Q: What does r²SCAN give for In2Ga2Sn (P4/mbm)?
A: The permittivity at 633 nm (ε1) is -40 and the permittivity at 633 nm (ε2) is 22.

Q: What does r²SCAN give for Ag3As (Pm-3m)?
A: The permittivity at 633 nm (ε1) is -4.5 and the permittivity at 633 nm (ε2) is 15.

Q: What does r²SCAN give for Hf$_{3}$RhIr$_{2}$Al$_{3}$ (P-62m)?
A: The permittivity at 633 nm (ε1) is 10 and the permittivity at 633 nm (ε2) is 20.

Q: What does r²SCAN give for ScRuIr$_{2}$B (P4/mmm)?
A: The permittivity at 633 nm (ε1) is 17 and the permittivity at 633 nm (ε2) is 14.

Task: estimate the r²SCAN+rVV10 result for BaLa$_{5}$P$_{6}$ (C2/m).
Answer: permittivity at 633 nm (ε1) 5.6 and permittivity at 633 nm (ε2) 6.0

Q: What does r²SCAN give for ZrFe4P2 (P42/mnm)?
A: The permittivity at 633 nm (ε1) is 2.0 and the permittivity at 633 nm (ε2) is 18.

Q: What does r²SCAN give for Ba$_{2}$InSn$_{3}$ (Cm)?
A: The permittivity at 633 nm (ε1) is 10 and the permittivity at 633 nm (ε2) is 15.

Q: What does r²SCAN give for Ti$_{3}$AgC (Cmcm)?
A: The permittivity at 633 nm (ε1) is -0.97 and the permittivity at 633 nm (ε2) is 16.

Q: What does r²SCAN+U give for Li2TiV3O8 (R-3m)?
A: The permittivity at 633 nm (ε1) is 3.0 and the permittivity at 633 nm (ε2) is 0.54.

Task: estimate the r²SCAN result for Mg$_{4}$Rh$_{5}$Ga (P4/mmm).
Answer: permittivity at 633 nm (ε1) -4.2 and permittivity at 633 nm (ε2) 12

Q: What does r²SCAN give for Sr2AuGa (P21/m)?
A: The permittivity at 633 nm (ε1) is -4.3 and the permittivity at 633 nm (ε2) is 8.5.

Q: What does r²SCAN give for MgPd3B (P4/mbm)?
A: The permittivity at 633 nm (ε1) is -6.0 and the permittivity at 633 nm (ε2) is 21.

Q: What does r²SCAN give for filled skutterudite CaRu$_{4}$As$_{12}$?
A: The permittivity at 633 nm (ε1) is 21 and the permittivity at 633 nm (ε2) is 7.4.

Q: What does r²SCAN give for Sr4CaMg5 (P4/mmm)?
A: The permittivity at 633 nm (ε1) is -4.8 and the permittivity at 633 nm (ε2) is 11.

Q: What does r²SCAN give for Lu$_{2}$HfIr$_{3}$ (P4/mmm)?
A: The permittivity at 633 nm (ε1) is -5.5 and the permittivity at 633 nm (ε2) is 13.

Q: What does r²SCAN give for Sr$_{2}$NiRhSn$_{4}$ (Amm2)?
A: The permittivity at 633 nm (ε1) is 2.1 and the permittivity at 633 nm (ε2) is 11.

Task: estimate the r²SCAN result for TbRhIn (P-62m).
Answer: permittivity at 633 nm (ε1) 1.1 and permittivity at 633 nm (ε2) 14

Q: What does r²SCAN give for V$_{2}$CoIr$_{2}$CuAl$_{2}$ (P-4m2)?
A: The permittivity at 633 nm (ε1) is 11 and the permittivity at 633 nm (ε2) is 15.

Task: estimate the r²SCAN result for HfPt2Au (Pmmn).
Answer: permittivity at 633 nm (ε1) 6.1 and permittivity at 633 nm (ε2) 21

Q: What does r²SCAN give for ScZr$_{2}$Zn$_{2}$ (Cmcm)?
A: The permittivity at 633 nm (ε1) is 2.1 and the permittivity at 633 nm (ε2) is 23.

Q: What does r²SCAN give for Ca$_{2}$Rh$_{2}$GaSn$_{3}$ (Cm)?
A: The permittivity at 633 nm (ε1) is -0.07 and the permittivity at 633 nm (ε2) is 12.

Task: estimate the r²SCAN result for YPd$_{7}$Te$_{2}$ (I4/mmm).
Answer: permittivity at 633 nm (ε1) -1.6 and permittivity at 633 nm (ε2) 21

Task: estimate the r²SCAN result for Mg$_{3}$AgZn$_{8}$ (R3m).
Answer: permittivity at 633 nm (ε1) -23 and permittivity at 633 nm (ε2) 43

Q: What does r²SCAN give for La$_{2}$CuGa$_{3}$ (Fmmm)?
A: The permittivity at 633 nm (ε1) is 3.5 and the permittivity at 633 nm (ε2) is 13.

Task: estimate the r²SCAN result for Ni7Ge (Fm-3m).
Answer: permittivity at 633 nm (ε1) -8.5 and permittivity at 633 nm (ε2) 19

Q: What does r²SCAN give for CaAgSn (P-6m2)?
A: The permittivity at 633 nm (ε1) is 8.4 and the permittivity at 633 nm (ε2) is 21.

Task: estimate the r²SCAN result for SrAg12 (I4/mmm).
Answer: permittivity at 633 nm (ε1) -17 and permittivity at 633 nm (ε2) 4.8

Task: estimate the r²SCAN result for CaRhZnGe$_{2}$ (I-4m2).
Answer: permittivity at 633 nm (ε1) 2.4 and permittivity at 633 nm (ε2) 8.3

Task: estimate the r²SCAN result for ScTiRh4Al2 (P4/mmm).
Answer: permittivity at 633 nm (ε1) 2.4 and permittivity at 633 nm (ε2) 21

Q: What does r²SCAN give for La$_{3}$Ni$_{4}$Cu$_{2}$ (C2/m)?
A: The permittivity at 633 nm (ε1) is 0.06 and the permittivity at 633 nm (ε2) is 20.

Task: estimate the r²SCAN result for LaPd$_{2}$Pt (P4/mmm).
Answer: permittivity at 633 nm (ε1) 17 and permittivity at 633 nm (ε2) 24

Q: What does r²SCAN give for TiZnGa2 (P4/mmm)?
A: The permittivity at 633 nm (ε1) is 13 and the permittivity at 633 nm (ε2) is 22.